Compound	Symmetry	Method	Result
AlNbTiC	#164	r2SCAN meta-GGA	unit cell volume 113.8 Å³; number of atoms in the cell 8
Ga$_3$W	#25	BEEF-vdW	unit cell volume 64.19 Å³; number of atoms in the cell 4
BiInSb$_2$S$_3$Te$_3$	#6	rev-vdW-DF2	unit cell volume 287.3 Å³; number of atoms in the cell 10; volume per atom 28.73 Å³
Hg$_3$Pb$_3$S$_4$Se$_2$	#156	HSE06 hybrid DFT	unit cell volume (Z = 1) 381.6 Å³
Al$_2$ZnSiN$_4$	#6	PET-MAD-S 1.6+D3(BJ) (machine-learned potential)	unit cell volume (8 atoms) 82.22 Å³
Au$_2$ZnCaBa	#119	r2SCAN meta-GGA	unit cell volume (10 atoms) 263.8 Å³
Zr$_3$Sc	#123	r²SCAN+SOC	unit cell volume 94.61 Å³; number of atoms in the cell 4
YLaSbSe	#10	r²SCAN+SOC	unit cell volume (8 atoms) 236.0 Å³; volume per atom 29.50 Å³